DFT results

MgZn2S3 in Cmc21 by r²SCAN-L => theoretical smallest direct gap 2.963 eV
Cs5F4Cl in C2/m by DD-r²SCANH => theoretical smallest direct gap 8.899 eV